tetragonal O₅Sc₂Se₂Ti₂ (space group I4/mmm); r2SCAN; hole Frohlich coupling: 1.74; hole polaron binding: 114 meV